First-principles data

intermetallic Mg₈In₃Sn₂ (space group Cmmm, orthorhombic) | r2SCAN meta-GGA | reflectivity at 450 nm: 72 % | reflectivity at 550 nm: 65 % | reflectivity at 633 nm: 61 % | reflectivity at 650 nm: 60 %
intermetallic La₂PdIn (space group P4/mmm, tetragonal) | r2SCAN meta-GGA | Bader volume averaged over La sites: 24.2 Å³ | Bader volume averaged over Pd sites: 27.8 Å³ | Bader volume averaged over In sites: 34.8 Å³
sulvanite-type TaCu₃S₄ (space group P-43m, cubic), native Ta interstitial (Taᵢ), in the growth regime where the defect forms most readily | r²SCAN with HSE06 band edges | E_f(q = +3, EF = E_VBM): 2.63 eV
NaBi2NbO6 (space group P21/c) | r2SCAN meta-GGA | electric field gradient Vzz at Na: 0.61 ×10²¹ V/m² | electric field gradient asymmetry η at the sodium nucleus: 0.73 | size of the Na NMR quadrupolar coupling CQ: 1.55 MHz | highest ν_NQR(Na): 0.838 MHz | electric field gradient Vzz at Bi: 19.9 ×10²¹ V/m² | electric field gradient asymmetry η at the bismuth nucleus: 0.36